Computed values

* orthorhombic Au2La (space group Imma, no. 74): r²SCAN+rVV10 density ρ 12.53 g/cm3, formation energy ΔEcp relative to the most competing phases -46 meV/atom, cohesive energy 4.81 eV/atom, total DOS at the Fermi energy 0.77 per eV per atom
* maricite NaNiPO4 (space group Pnma): DFT (r2SCAN) density ρ 4.02 g/cm3, formation energy ΔEcp relative to the most competing phases 9 meV/atom, cohesive energy 5.03 eV/atom
* rhombohedral CuRuLiSi (space group R-3m, no. 166): DFT (r2SCAN) density ρ 7.11 g/cm3, cohesive energy 4.42 eV/atom, total DOS at the Fermi energy 0.358 per eV per atom
* rhombohedral Fe2O3H3Cl (space group R-3, no. 148): DFT (r2SCAN) density ρ 3.26 g/cm3, formation energy ΔEcp relative to the most competing phases 34 meV/atom, cohesive energy 4.07 eV/atom
* MgPH2Br (space group P2221): DFT (r2SCAN) density ρ 2.01 g/cm3, formation energy ΔEcp relative to the most competing phases 25 meV/atom, cohesive energy 2.87 eV/atom
* trigonal Ca9Ge (space group P-31m, no. 162): DFT (r2SCAN) density ρ 1.75 g/cm3, formation energy ΔEcp relative to the most competing phases 90 meV/atom, cohesive energy 2.39 eV/atom, total DOS at the Fermi energy 0.64 per eV per atom
* tetragonal Ru3Sc2La2H2 (space group I4/mmm, no. 139): DFT (r2SCAN) density ρ 7.01 g/cm3, cohesive energy 4.79 eV/atom, total DOS at the Fermi energy 0.56 per eV per atom
* rhombohedral GdSr2NaTe4 (space group R-3m, no. 166): DFT (r2SCAN) density ρ 5.02 g/cm3, formation energy ΔEcp relative to the most competing phases 132 meV/atom, cohesive energy 3.89 eV/atom